Computed values

Compound, Space group, Method, Size of the longitudinal piezoelectric coefficient d along c [pC/N]
Mg₂TaN₃, Cmc2₁, "r2SCAN, for one domain at 0 K", 25.0